Formula & Space group & System & Method & Remark & Maximum PF/τ at room temperature [×10¹⁰ W/(m K² s)] & Maximum PF/τ at 600 K [×10¹⁰ W/(m K² s)] & Maximum PF/τ at 900 K [×10¹⁰ W/(m K² s)] \\
\hline
Ca2ZnSb2 & Cmc21 & holes & HSE06+SOC & - & 3.1 & 9.7 & 18 \\
ordered In₀.₂₅Ga₀.₇₅N & P3m1 & valence-band holes & r²SCAN+SOC & The undoped crystal's own electrons and holes change the coefficient by 10 μV/K or more up to 10¹⁸ per cm³ at 900 K, and the second set's often at heavier doping and lower temperature too. Those values hang on the gap, and on giving electrons and holes the same relaxation time. r2SCAN usually makes a gap too narrow. HSE06 gives these bands a gap of 1.85 eV & 11 & 21 & 30 \\
ordered ZnSe₀.₂₅S₀.₇₅ & P4̄3m & valence-band holes & r²SCAN+SOC & - & 13 & 44 & 80 \\
ordered Ba₀.₅Ca₀.₅As & P6̄2m & conduction electrons & r²SCAN+SOC & The undoped crystal's own electrons and holes change the coefficient by 10 μV/K or more up to 10¹⁸ per cm³ at 300 K, up to 10¹⁹ at 600 K and up to 10²⁰ at 900 K, and the second set's often at heavier doping and lower temperature too. Those values hang on the gap, and on giving electrons and holes the same relaxation time. r2SCAN usually makes a gap too narrow. HSE06 gives these bands a gap of 0.46 eV & 27 & 45 & 54 \\
silver zinc aluminum telluride AgZn₂AlTe₄ & I4̄2m & conduction electrons & HSE06+SOC & - & 4.0 & 15 & 31 \\
brenkite (Ca₂CO₃F₂) & - & conduction electrons & HSE06+SOC & - & 13 & 25 & 29 \\
InCdPS & R3m & valence-band holes & HSE06+SOC & - & 8.5 & 25 & 47 \\
TaAl₃Sr₃Si₂O₁₄ & P321 & valence-band holes & r²SCAN+SOC & - & 14 & 13 & 13 \\